First-principles data

When C on S's site next to Ta on Mo's site in 2H-MoS2 in P63/mmc is calculated with hybrid DFT (HSE06) (remark: shallow levels aren't counted), the highest stable charge state is -1 e and the lowest stable net charge is -2 e.
When a defect pair of fluorine on the oxygen site and magnesium on the indium site in bixbyite indium(III) oxide in Ia-3 is calculated with hybrid DFT (HSE06) (remark: shallow levels aren't counted), the highest stable charge state is 1 e and the lowest stable net charge is 0 e.